First-principles data

Calculations on LiBaGe2 in Pnma, no. 62 with r2SCAN+rVV10 yield a shear modulus of 28 GPa and a Young's modulus of 68 GPa.

Calculations on Au3Zn in Cmmm, no. 65 (lattice parameters set to Au3Ag values) with PBEsol (remark: doubtful) yield a mean Fermi velocity of 10.27 10⁵ m/s.

With TM, we obtain for CdMgSTe in Pmm2 (-2.25% biaxial strain in the (100) plane, other dimensions held) an energy relative to the unstrained cell of 10.74 meV/atom and a mean in-plane stress, positive in tension of -2.660 GPa.

Calculations on Sr2Pt7Al12 in P-6 with r2SCAN yield a width of hyperbolic range of 0.00 eV and a mean interband ε2 from 800 to 2500 nm of 40.

Calculations on FeCo3Al4 in P4/mmm, no. 123 with r2SCAN yield a states at the Fermi level per eV per atom of its element (Fe 3d) of 0.53, a states at the Fermi level per eV per atom of its element (Co 3d) of 0.23 and a states at the Fermi level per eV per atom of its element (Al 3p) of 0.087.

With HSE06, we obtain for Rb3LaCe2Se6 in C2/m, no. 12 a computed least direct gap of 3.24 eV.

With r2SCAN, we obtain for CaCu2Ga in R-3m a wavelength (dip in reflectance) of 480 nm and a reflectance (dip in reflectance) of 43 %.

With r2SCAN+rVV10 shifted to the HSE06 gap, we obtain for KMnBi in P4/nmm, no. 129 a computed onset above band gap of 0.06 eV, an onset of direct absorption at 10 per μm of 1.96 eV, a direct absorption at 589 nm of 13 per μm and an efficiency of an ideal solar cell 0.5 μm thick by direct absorption of 30.7 %.

With r2SCAN+U, we obtain for TlNpO2(CO3) in P63/mmc, no. 194 an energy above hull of 0.0 meV/atom and a density of 7.25 g/cm³.

With r2SCAN+rVV10, we obtain for the (110) surface of TlSeS in C2/c (remark: perhaps lowered by a distortion) a surface energy of 0.20 J/m².

With r2SCAN, we obtain for PtSnS in P213, no. 198 a bulk modulus of 124 GPa.

With r2SCAN, we obtain for AgBiTeO6 in P-31c, no. 163 an interband ε2 (3 eV) of 1.3 and an interband ε2 (5 eV) of 0.57.

Calculations on Sb substituting for Sn in Ti2Sn in Cmcm (1 in 12) with PBEsol yield a substitution energy of -0.32 eV.

With r2SCAN+rVV10, we obtain for LiMg2GaSe4 in Pmn21, no. 31 (temperature: 300) a lattice thermal conductivity in its best direction at 300 K by the Boltzmann equation in r2SCAN of 8.06 W/(m K), a mean lattice thermal conductivity with one isotope of each element at 300 K by the Boltzmann equation in r2SCAN of 7.52 W/(m K), a share of the heat-carrying phonons' scattering that is by four-phonon collisions at 300 K by the Boltzmann equation in r2SCAN of 12.9 %, a free path beyond which half of the heat is carried at 300 K by the Boltzmann equation in r2SCAN of 99.4 nm, a lattice thermal conductivity along a at 300 K by the Boltzmann equation in r2SCAN of 6.49 W/(m K) and a lattice thermal conductivity along b at 300 K by the Boltzmann equation in r2SCAN of 7.21 W/(m K).

Calculations on MgZn3STe3 in R3m, no. 160 with r2SCAN yield a formation energy of -0.75 eV per atom.

With r2SCAN with HSE06 band edges, we obtain for a substitutional Cu impurity (Cu_Si) in diamond cubic Si in Fd-3m, no. 227 (at the allowed chemical potentials that minimize its formation energy) a formation energy with Fermi level in mid gap of 2.49 eV.